Simulation summary

formula, space group, functional, imaginary part of the interband dielectric function at 0.5 eV, imaginary part of the interband dielectric function at 0.75 eV, imaginary part of the interband dielectric function at 1 eV, imaginary part of the interband dielectric function at 1.25 eV, imaginary part of the interband dielectric function at 1.5 eV, imaginary part of the interband dielectric function at 2 eV
Sr-Ag-In compound Sr2Ag3In2, Cmcm, r2SCAN, 75, 47, 31, 23, 17, 17